Formula	Symmetry	Theory	Calculated band gap with SOC [eV]
C4H7LiO6	P2_1/c	HSE06	4.51